Computed values

Task: estimate the r²SCAN result for AgCu3Mg4 (space group P4/mmm).
Answer: cell volume V (Z = 1) 127.4 Å³

Task: estimate the HSE result for NbTi8La8Sb7O48 (space group P312).
Answer: cell volume V 974.2 Å³, number of atoms in the cell 72 and volume per atom 13.53 Å³

Q: What does r²SCAN give for 2H delafossite AlCuO2?
A: The cell volume V is 79.17 Å³ and the number of atoms in the cell is 8.

Task: estimate the LDA result for Ta2Ti2C3Cl2 (space group P-3m1).
Answer: cell volume V (9 atoms) 115.8 Å³

Q: What does r²SCAN give for GdScTa2B6 (space group Pm)?
A: The cell volume V is 116.9 Å³ and the number of atoms in the cell is 10.

Task: estimate the r²SCAN result for ZrCs2O3 (space group Cmcm).
Answer: cell volume V (24 atoms) 522.2 Å³ and volume per atom 21.76 Å³

Q: What does WC give for MnNbSi (space group P-62m)?
A: The cell volume V (9 atoms) is 121.8 Å³.

Task: estimate the PBE+U result for Sb2TaVO8 (space group P-1).
Answer: cell volume V (24 atoms) 343.4 Å³

Task: estimate the r²SCAN result for CdAgK (space group Imma).
Answer: cell volume V (12 atoms) 320.5 Å³

Task: estimate the EAM (force field) result for Al3MoTi2 (space group Cmmm).
Answer: cell volume V (12 atoms) 209.5 Å³

Q: What does r²SCAN give for Zr3GeO8 (space group Pmmm)?
A: The cell volume V is 126.5 Å³, the number of atoms in the cell is 12 and the volume per atom is 10.54 Å³.

Q: What does SevenNet-l3i5 (machine-learned potential) give for Mo2VS4 (space group C2/m)?
A: The cell volume V is 227.8 Å³ and the number of formula units Z is 2.

Task: estimate the PET-OMat-S (machine-learned potential) result for SnHgAgCuSe4 (space group I-4).
Answer: cell volume V (Z = 2) 435.3 Å³

Task: estimate the BEEF-vdW result for SrB2PbSe6 (space group R-3).
Answer: cell volume V (hexagonal axes, 30 atoms) 899.9 Å³

Task: estimate the vdW-DF-cx result for IrEuGe3 (space group I4mm).
Answer: cell volume V 193.8 Å³ and number of formula units Z 2

Task: estimate the r2SCAN+U result for CrSr2O5 (space group C2/m).
Answer: cell volume V 516.2 Å³ and number of formula units Z 4

Q: What does rigid-ion Morse (force field) give for orthorhombic perovskite TiBaO3 (remark: doubtful)?
A: The cell volume V is 128.2 Å³ and the number of atoms in the cell is 10.

Q: What does MACE-MPA-0 (machine-learned potential) give for Ge4ZrNbTi2O16 (space group I222)?
A: The cell volume V (Z = 2) is 584.3 Å³.

Task: estimate the r²SCAN result for gupeiite (Fe3Si).
Answer: cell volume V (Z = 4) 177.6 Å³

Task: estimate the r2SCAN+rVV10 result for Cd3Te2S (space group P3m1).
Answer: cell volume V 187.4 Å³ and number of atoms in the cell 6

Q: What does MACE-MPA-0 (machine-learned potential) give for rocksalt NaI?
A: The cell volume V (Z = 4) is 279.0 Å³.

Task: estimate the r²SCAN result for Nd2MgAg2 (space group P4/mbm).
Answer: cell volume V 262.4 Å³ and number of formula units Z 2

Task: estimate the PET-OMAD-S (machine-learned potential) result for ordered PtSi0.5Ge0.5 (space group Pmc2_1).
Answer: cell volume V 124.1 Å³, number of atoms in the cell 8 and volume per atom 15.52 Å³

Task: estimate the r2SCAN+rVV10 result for TiCuS2 (space group R3m).
Answer: cell volume V (hexagonal axes) 386.6 Å³, number of formula units Z 6 and volume per atom 16.11 Å³